{"formula": "C7H5CuN6S", "sg": "P21/c", "xc": "r2SCAN+rVV10", "bulk modulus [GPa]": 23}
{"formula": "hexagonal Rb3Bi", "sg": "P6_3/mmc", "xc": "r2SCAN+rVV10", "bulk modulus [GPa]": 11}